At the r2SCAN level, Sc2O2Se [No. 164] shows a cell volume V of 71.55 Å³, a number of atoms in the cell of 5 and a volume per atom of 14.31 Å³. According to r2SCAN, Nb2VCAs [No. 63] has a cell volume (20 atoms) of 280.0 Å³. At the r2SCAN level, Pd7SnP2 [Fmmm] shows a cell volume of 621.2 Å³ and a number of atoms in the cell of 40. At the PBE+D3(BJ) level, W4Se5Te3 [No. 156] shows a unit cell volume of 257.3 Å³, a number of atoms in the cell of 12 and a volume per atom of 21.44 Å³. According to r2SCAN, Y2ScP3 [No. 139] has a cell volume V of 259.9 Å³ and a number of atoms in the cell of 12. According to revPBE+D3, delta-TaN [Fm-3m] has a unit-cell volume (Z = 4) of 83.52 Å³. According to r2SCAN+rVV10, Tl6MgCl8 [No. 225] has a volume of the conventional unit cell of 1973 Å³ and a number of formula units Z of 4. According to PET-OMAD-S+D3(BJ) (machine-learned potential), tetragonal SrHfO3 [I4/mcm] has a volume of the unit cell of 263.6 Å³ and a number of formula units Z of 4. At the PET-OMAD-S (machine-learned potential) level, Ti2SiGe [No. 47] shows a unit cell volume of 59.27 Å³, a number of formula units Z of 1 and a volume per atom of 14.82 Å³. At the r2SCAN level, CdIn2SiN4 [No. 121] shows a cell volume V of 217.6 Å³ and a number of atoms in the cell of 16. According to r2SCAN, Ti2NiAg [P4/mmm] has a unit cell volume of 59.85 Å³ and a number of formula units Z of 1. At the r2SCAN level, Ag2SnSe3 [Imm2] shows a conventional cell volume (Z = 2) of 334.3 Å³. At the PBEsol level, InGa4AlSb6 [R3] shows a unit cell volume (hexagonal axes) of 1065 Å³, a number of formula units Z of 3 and a volume per atom of 29.58 Å³. At the r2SCAN level, Rb4NaYO4 [No. 18] shows a unit cell volume (Z = 2) of 439.4 Å³ and a volume per atom of 21.97 Å³. At the r2SCAN+D3(BJ) level, Al2SSe2 [No. 44] shows a cell volume of 236.6 Å³ and a number of atoms in the cell of 10. At the r2SCAN level, Li4FeN2 [Immm] shows a unit-cell volume of 177.5 Å³, a number of atoms in the cell of 14 and a volume per atom of 12.68 Å³. According to PBEsol, YGaO3 [R32] has a unit-cell volume (hexagonal axes, 30 atoms) of 359.2 Å³. According to r2SCAN, Ta2HfAl9 [Fmmm] has a unit-cell volume (48 atoms) of 771.1 Å³. According to r2SCAN, NbB3 [C2/c] has a cell volume V (32 atoms) of 276.8 Å³. At the PBEsol level, Cs2Hg6S7 [No. 102] shows a volume of the unit cell (Z = 2) of 809.1 Å³. At the N12 level, NiAs-type TiSe [P63/mmc] shows a unit cell volume of 64.40 Å³, a number of atoms in the cell of 4 and a volume per atom of 16.10 Å³. According to r2SCAN, Y2C [R-3m] has a cell volume V (hexagonal axes, 9 atoms) of 208.4 Å³ and a volume per atom of 23.16 Å³. At the r2SCAN+rVV10 level, C15H12N4OS [No. 2] shows a cell volume of 617.8 Å³, a number of atoms in the cell of 66 and a volume per atom of 9.360 Å³. At the r2SCAN level, Li2Hg3O3 [Cm] shows a unit-cell volume (Z = 2) of 264.6 Å³.